Simulation summary

Formula, Symmetry, Case, Theory, Remark, Exothermicity of O₂ uptake (RPA) [eV per molecule]
Ga₂BiSb, I4̄2d, reaction: uptake_O2, "the RPA on a reaction (on r2SCAN's orbitals, with some energies from r2SCAN+rVV10)", from its rivals, 7.31